Simulation summary

Task: estimate the DFT (r2SCAN) result for LaY6In (P4/mmm).
Answer: number of interstitial electrons per formula unit 0.26

Task: estimate the DFT (r2SCAN) result for Sc2MgN (scandium magnesium nitride) (Cmcm).
Answer: number of interstitial electrons per formula unit 0.10

Q: What does DFT (r2SCAN) give for Sc5Zn2Sn intermetallic (I4/mcm)?
A: The number of interstitial electrons per formula unit is 0.31.

Q: What does DFT (r2SCAN) give for HfTiNi intermetallic (Cmcm)?
A: The number of interstitial electrons per formula unit is 0.18.